DFT results

GeCl (space group P-3m1); r2SCAN+rVV10; crystallographic density D$_x$ 3.21 g/cm3; formation energy with respect to competing phases 53 meV per atom; cohesive energy per atom 3.36 eV/atom
Sr$_2$NI (space group #166); DFT-PBE; crystallographic density D$_x$ 4.79 g/cm3; formation energy with respect to competing phases -108 meV per atom; cohesive energy per atom 3.54 eV/atom
Nb$_2$Mo$_2$O$_{11}$ (space group #12); DFT-r2SCAN; crystallographic density D$_x$ 4.57 g/cm3; formation energy with respect to competing phases 31 meV per atom; cohesive energy per atom 6.12 eV/atom
Ca$_4$Ni$_3$B$_4$N$_4$ (space group #111); DFT-PBE; crystallographic density D$_x$ 3.78 g/cm3; formation energy with respect to competing phases 68 meV per atom; cohesive energy per atom 5.35 eV/atom; density of states at the Fermi level 0.10 per eV per atom
TbCrO$_4$ (space group #14); r2SCAN+U; crystallographic density D$_x$ 6.13 g/cm3; formation energy with respect to competing phases 77 meV per atom
Ba2MgAs2 (space group Ibam); DFT-PBE; crystallographic density D$_x$ 4.59 g/cm3; formation energy with respect to competing phases -22 meV per atom; cohesive energy per atom 3.30 eV/atom
RaGaReN$_4$ (space group #82); DFT-PBEsol; crystallographic density D$_x$ 6.91 g/cm3
L21 Cu$_2$MnAl; DFT-r2SCAN; crystallographic density D$_x$ 6.74 g/cm3; formation energy with respect to competing phases -5 meV per atom; cohesive energy per atom 3.88 eV/atom; density of states at the Fermi level 0.30 per eV per atom [observed: density = 6.55 g/cm³ (bcc, 298 K)]
CsNb$_3$S$_6$ (space group #193); DFT-r2SCAN; crystallographic density D$_x$ 3.80 g/cm3; cohesive energy per atom 5.19 eV/atom; density of states at the Fermi level 0.53 per eV per atom
BaSr(O$_2$)$_2$ (space group #122); DFT-r2SCAN; crystallographic density D$_x$ 4.80 g/cm3; formation energy with respect to competing phases 120 meV per atom; cohesive energy per atom 4.50 eV/atom
Er$_3$Au (space group #62); DFT-r2SCAN; crystallographic density D$_x$ 10.72 g/cm3; density of states at the Fermi level 0.54 per eV per atom
Ba$_3$AlO (space group #221); r2SCAN+rVV10; crystallographic density D$_x$ 4.69 g/cm3; formation energy with respect to competing phases 17 meV per atom; cohesive energy per atom 3.90 eV/atom; density of states at the Fermi level 0.69 per eV per atom
Hf$_2$CuAl (space group #225); DFT-r2SCAN; crystallographic density D$_x$ 10.52 g/cm3; ⟨d$_{NN}$⟩ 2.841 Å; lattice parameter a 6.562 Å; average distance from the Hf site to its 12 nearest neighbors 2.988 Å
Y$_2$CrVO$_8$ (space group #22); r2SCAN+U; crystallographic density D$_x$ 4.27 g/cm3; formation energy with respect to competing phases 1 meV per atom
TeO$_2$ (space group #43); DFT-r2SCAN; crystallographic density D$_x$ 5.53 g/cm3; formation energy with respect to competing phases 14 meV per atom; cohesive energy per atom 3.69 eV/atom [observed: TeO2 (P41212): cohesive energy = 3.57 eV per atom (heats of formation); TeO2 (paratellurite, P41212): density = 5.9 g/cm³ (single crystal, 293 K)]
NaVP₂S₆ (space group #43); DFT-r2SCAN; crystallographic density D$_x$ 2.28 g/cm3; formation energy with respect to competing phases -19 meV per atom; cohesive energy per atom 3.79 eV/atom
Cs$_2$PdTeO$_5$ (space group #12); DFT-r2SCAN; crystallographic density D$_x$ 5.89 g/cm3; formation energy with respect to competing phases 39 meV per atom; cohesive energy per atom 3.72 eV/atom
KYTi$_2$Te$_6$ (space group #162); r2SCAN+rVV10; crystallographic density D$_x$ 4.70 g/cm3; formation energy with respect to competing phases 90 meV per atom; cohesive energy per atom 4.09 eV/atom; density of states at the Fermi level 0.15 per eV per atom
YbMg(CO$_3$)$_2$ (space group #148); DFT-r2SCAN; crystallographic density D$_x$ 4.91 g/cm3; formation energy with respect to competing phases 39 meV per atom; cohesive energy per atom 5.88 eV/atom
Rb$_2$ZrS$_4$ (space group #61); r2SCAN+rVV10; crystallographic density D$_x$ 3.35 g/cm3; formation energy with respect to competing phases -17 meV per atom; cohesive energy per atom 4.38 eV/atom
PdPtCu (space group #107); DFT-r2SCAN; crystallographic density D$_x$ 14.50 g/cm3; formation energy with respect to competing phases 17 meV per atom; cohesive energy per atom 4.66 eV/atom; density of states at the Fermi level 1.15 per eV per atom
cotunnite-type PbBr$_2$ (space group #62); r2SCAN+rVV10; crystallographic density D$_x$ 6.71 g/cm3; formation energy with respect to competing phases -392 meV per atom; cohesive energy per atom 3.06 eV/atom [observed: density = 6.66 g/cm³ (298 K), cohesive energy = 166.3 kcal/mol, or 2.404 eV per atom]
Dy2O2BrCl (space group P4/nmm); DFT-PBE; crystallographic density D$_x$ 6.44 g/cm3; formation energy with respect to competing phases 22 meV per atom
Sc$_3$Te$_4$ (space group #160); r2SCAN+rVV10; crystallographic density D$_x$ 5.33 g/cm3; cohesive energy per atom 4.61 eV/atom; density of states at the Fermi level 0.344 per eV per atom